First-principles data

Crystal & Space group & Functional & Result \\
\hline
MoMg₃N₄ & #31 & PBEsol & cell volume V (Z = 2) 204.1 Å³ \\
VTiKBr₆ & #15 & r²SCAN+U+rVV10 & cell volume V (Z = 4) 1119 Å³; volume per atom 31.07 Å³ \\